DFT results

According to rVV10, In₃Te₄ (#166) (+1% biaxial strain in (0001), no Poisson relaxation) has an average DOS within approximately ±0.2 eV of the Fermi level of 0.283 states/eV per atom, a ΔE vs. the undeformed cell of 1.819 meV/atom and a mean in-plane stress σ_∥ (positive = tensile) of 0.872 GPa.
At the HSE06 level, Al₈In (#139) shows an average DOS within approximately ±0.2 eV of the Fermi level of 0.377 states/eV per atom.
At the LDA level, Zr5Ru4Co (P4/mmm) (at 9 GPa) (remark: doubtful) shows an average DOS within approximately ±0.2 eV of the Fermi level of 0.468 states/eV per atom.
According to rVV10, SnTiS₂Se₂ (#12) ((100) plane strained biaxially by +0.8%) has an average DOS within approximately ±0.2 eV of the Fermi level of 0.283 states/eV per atom, a ΔE vs. the undeformed cell of 1.024 meV/atom and a mean in-plane stress σ_∥ (positive = tensile) of 0.833 GPa.
At the PBEsol level, MnRh2Al3 (P4/mmm) (+1.5% biaxial strain in the (001) plane) shows an average DOS within approximately ±0.2 eV of the Fermi level of 0.473 states/eV per atom, a spin polarization near the Fermi level of -65.01 %, a largest on-site spin moment of 1.668 μB, a ΔE vs. the undeformed cell of 5.781 meV/atom and a mean in-plane stress σ_∥ (positive = tensile) of 4.482 GPa.
According to HSE03+SOC, the (110) surface of BaPdZnSb2 (P4/nmm) (4.8 Å film) (remark: doubtful) has an average DOS within approximately ±0.2 eV of the Fermi level of 0.593 states/eV per atom.
According to LDA, Pt₄RhFe (#38) (constrained to the FeRhNi₄ lattice) has an average DOS within approximately ±0.2 eV of the Fermi level of 1.165 states/eV per atom, a spin polarization near the Fermi level of 20.31 % and a largest on-site spin moment of 2.180 μB.
At the r2SCAN level, Nb₃C (#63) shows an average DOS within approximately ±0.2 eV of the Fermi level of 0.442 states/eV per atom.
At the HSE06 level, Al₃Ag (#15) shows an average DOS within approximately ±0.2 eV of the Fermi level of 0.284 states/eV per atom.
According to r2SCAN, GaAlHf₆N (#156) has an average DOS within approximately ±0.2 eV of the Fermi level of 0.820 states/eV per atom.
At the vdW-DF-C09 level, AuNi₂La₂ (#65) ((001) plane strained biaxially by -2.4%) shows an average DOS within approximately ±0.2 eV of the Fermi level of 0.799 states/eV per atom.
According to PBEsol, the (100) surface plane of D022 Al₃V (film thickness 5.6 Å) has an average DOS within approximately ±0.2 eV of the Fermi level of 0.677 states/eV per atom, a spin polarization near the Fermi level of -14.46 % and a largest on-site spin moment of 0.608 μB.
According to r2SCAN, SnZnAgRu (#216) (constrained to the RuRhZnSn lattice) has an average DOS within approximately ±0.2 eV of the Fermi level of 0.483 states/eV per atom and a mean Fermi speed of 6.501 10⁵ m/s.
According to r2SCAN, Sr4As (Pm-3m) (on the lattice of Ba4As) (remark: doubtful: the average over energy may be far from the value at the Fermi level itself, and can even change the other way) has an average DOS within approximately ±0.2 eV of the Fermi level of 1.270 states/eV per atom.
According to LDA, Ir₂FeHf₃ (#123) ((001) plane strained biaxially by -1.2%) (remark: doubtful) has an average DOS within approximately ±0.2 eV of the Fermi level of 0.888 states/eV per atom.
At the HSE06 level, ZnPd₂RuSc₄ (#166) shows an average DOS within approximately ±0.2 eV of the Fermi level of 0.437 states/eV per atom, a Hill-averaged shear modulus G_H of 50.57 GPa, a VRH Young's modulus of 131.7 GPa, a single-crystal elastic constant C11 of 179.2 GPa, a single-crystal elastic constant C12 of 84.06 GPa and a single-crystal elastic constant C13 of 75.65 GPa.
At the vdW-DF-cx level, Pt₃Ge (#194) (constrained to the Ni₃Ge lattice) shows an average DOS within approximately ±0.2 eV of the Fermi level of 0.440 states/eV per atom.
At the PBEsol level, Ga₄CoRuSc₃ (#174) shows an average DOS within approximately ±0.2 eV of the Fermi level of 0.594 states/eV per atom.
At the r2SCAN level, Sn4CSi3 (Amm2) (+1% biaxial strain in the (001) plane, other dimensions held) shows an average DOS within approximately ±0.2 eV of the Fermi level of 0.087 states/eV per atom, a ΔE vs. the undeformed cell of 2.229 meV/atom and a mean in-plane stress σ_∥ (positive = tensile) of 1.529 GPa.
According to HSE06, MoRuNb₂ (#123) has an average DOS within approximately ±0.2 eV of the Fermi level of 0.264 states/eV per atom and a mean Fermi speed of 5.792 10⁵ m/s.
According to PBEsol, Sc3AuGa2AlGe2 (Amm2) has an average DOS within approximately ±0.2 eV of the Fermi level of 0.479 states/eV per atom, a Hill-averaged shear modulus G_H of 37.01 GPa, a VRH Young's modulus of 98.64 GPa, a Poisson's ratio (Hill) of 0.332, an isotropic aggregate V_P of 4.675 km s⁻¹ and a polycrystalline shear wave velocity of 2.342 km s⁻¹.
According to PBEsol, GaTi₅ (#65) has an average DOS within approximately ±0.2 eV of the Fermi level of 1.257 states/eV per atom, a Hill-averaged shear modulus G_H of 47.45 GPa, a VRH Young's modulus of 126.0 GPa, a Poisson's ratio (Hill) of 0.328, an isotropic aggregate V_P of 5.894 km s⁻¹ and a polycrystalline shear wave velocity of 2.983 km s⁻¹.
According to r²SCAN+SOC, ordered La₂Ru₂Al₀.₅Ga₀.₅ (#5) ((100) plane strained biaxially by -1.2%) has an average DOS within approximately ±0.2 eV of the Fermi level of 0.487 states/eV per atom.
According to HISS, CdLu3N (Pm-3m) has an average DOS within approximately ±0.2 eV of the Fermi level of 0.108 states/eV per atom.